DFT results

Compound & Space group & Theory & Remark & Result \\
\hline
Mo9Ge & P21/m & DFT-r2SCAN & - & volume of the conventional unit cell 309.6 Å³; number of atoms in the cell 20 \\
ErPdGa & Pnma, No. 62 & MACE-MPA-0 (machine-learned potential) & - & volume of the conventional unit cell 233.8 Å³; number of atoms in the cell 12; volume per atom 19.49 Å³ \\
CdO & Fm-3m & r²SCAN+D3(BJ) & - & unit-cell volume (Z = 4) 104.2 Å³ \\
Pd4In3Al & R3 & DFT-r2SCAN & - & cell volume (hexagonal axes) 409.2 Å³; number of atoms in the cell 24; volume per atom 17.05 Å³ \\
Ir$_3$SnPb$_2$ & R32, No. 155 & r²SCAN+SOC & - & volume of the conventional unit cell (hexagonal axes, 36 atoms) 737.9 Å³ \\
MgZrRhZn & F-43m, No. 216 & DFT-r2SCAN & - & unit cell volume 269.4 Å³; number of atoms in the cell 16; volume per atom 16.84 Å³ \\
ScTi2N2 & C2/m & DFT-r2SCAN & - & unit cell volume (Z = 4) 242.4 Å³ \\
PdSeO4 & C2/c & PET-OMat-S (machine-learned potential) & - & cell volume V (Z = 4) 408.5 Å³ \\
FeNiAl2 & P4/mmm & MACE-MPA-0 (machine-learned potential) & - & unit cell volume 47.22 Å³; number of formula units Z 1 \\
Mg$_2$La$_3$B & P2/m, No. 10 & SevenNet-0 (machine-learned potential) & - & unit-cell volume (6 atoms) 175.6 Å³; volume per atom 29.26 Å³ \\
Ca2WO5 & P21/c & DFT-HSE06 & - & unit cell volume 411.8 Å³; number of formula units Z 4; volume per atom 12.87 Å³ \\
MoAlB MAB phase & - & DFT-PBEsol & - & unit cell volume 137.8 Å³; number of atoms in the cell 12 \\
SrPt$_4$Sb$_4$P$_2$ & Cc, No. 9 & PET-OMat-S (machine-learned potential) & - & unit-cell volume 989.2 Å³; number of atoms in the cell 44 \\
Lu2OCl & P-3m1 & r²SCAN+rVV10 & - & volume of the unit cell 149.8 Å³; number of atoms in the cell 8 \\
PdRh$_2$ & P-3m1, No. 164 & DFT-PBEsol & - & unit cell volume (Z = 1) 41.54 Å³ \\
zinc-blende SnC & F-43m & PET-MAD-S 1.6 (machine-learned potential) & - & unit cell volume 128.8 Å³; number of formula units Z 4; volume per atom 16.10 Å³ \\
V$_{16}$TeSe$_{15}$ & Fmm2, No. 42 & DFT-r2SCAN & - & volume of the conventional unit cell 2399 Å³; number of formula units Z 4 \\
Zn$_4$Ag$_3$ & I4/mmm, No. 139 & PET-OMAD-S (machine-learned potential) & doubtful: it relaxed to a cell whose proportions differ from the given one's by over 8% & unit-cell volume (14 atoms) 209.1 Å³ \\
LuSi & Cmcm, No. 63 & rVV10 & - & unit cell volume 161.2 Å³; number of atoms in the cell 8 \\
KSc$_3$S$_5$ & P2$_1$/m, No. 11 & r²SCAN+rVV10 & - & cell volume (Z = 2) 407.0 Å³; volume per atom 22.61 Å³ \\
KB3S5 & P1 & DFT-r2SCAN & - & volume of the conventional unit cell 187.2 Å³; number of formula units Z 1 \\
WMo$_2$ & Fmmm, No. 69 & DFT-PBEsol & - & unit cell volume (Z = 4) 185.9 Å³; volume per atom 15.49 Å³ \\
TiCl$_3$ & C2/m, No. 12 & r²SCAN+U+rVV10 & - & unit cell volume (Z = 4) 387.4 Å³; volume per atom 24.21 Å³ \\
Sc$_6$RuTe$_2$ & P-62m, No. 189 & DFT-r2SCAN & - & conventional cell volume (Z = 1) 199.7 Å³ \\
NiPdSe$_2$ & Pnnm, No. 58 & SevenNet-l3i5 (machine-learned potential) & - & unit-cell volume (8 atoms) 139.9 Å³ \\
Sr$_2$PtIn$_3$Ga$_4$ & P-4m2, No. 115 & DFT-r2SCAN & - & unit cell volume 233.5 Å³; number of formula units Z 1 \\
Sb$_3$Ga$_3$N$_5$As & P3m1, No. 156 & DFT-r2SCAN & - & unit cell volume (Z = 1) 217.5 Å³; volume per atom 18.12 Å³ \\
Pb5STe4 & I4/mmm & vdW-DF-C09 & - & unit cell volume 649.1 Å³; number of formula units Z 2 \\
Zn$_2$NBr & P3m1, No. 156 & PET-OMAD-S+D3(BJ) (machine-learned potential) & - & cell volume (Z = 1) 67.11 Å³; volume per atom 16.78 Å³ \\
CdGeN2 & I-42d & PET-OMat-S (machine-learned potential) & - & cell volume V (Z = 4) 216.4 Å³ \\
GaTaC$_2$ & P6$_3$mc, No. 186 & DFT-PBEsol & - & unit cell volume (8 atoms) 107.8 Å³ \\
Hg$_5$SSe$_4$ & R3m, No. 160 & Stillinger-Weber (force field) & - & cell volume V (hexagonal axes) 824.9 Å³; number of formula units Z 3 \\